Computed values

r2SCAN run on LiNa₅O₁₀S₂ (I4mm, #107) finished: total spin moment = 0.00 μB/formula unit
r2SCAN run on CuInSiTe₄ (I4̄, #82) finished: total spin moment = 0.00 μB/formula unit
PBEsol run on Nb3Co3Pt2 (Pmm2) (remark: another spin order may be lower) finished: total spin moment = 2.98 μB/formula unit
r²SCAN+U+rVV10 run on Tl3Fe2Cl9 (P63/mmc) finished: total spin moment = 0.00 μB/formula unit
PBEsol run on F₅Rb₂Ti (Immm, #71) (remark: other calculations of this phase find no net moment) finished: total spin moment = 1.00 μB/formula unit
r2SCAN run on delta-terbium disilicate (Pnma, #62) (remark: 4f moments left out) finished: total spin moment = 0.00 μB/formula unit
r2SCAN run on Ru2MnSn (Fm-3m) finished: total spin moment = 0.00 μB/formula unit
r2SCAN run on MnZn2Ga (P4/mmm) (remark: the magnetic order is undecided) finished: total spin moment = 3.1 μB/formula unit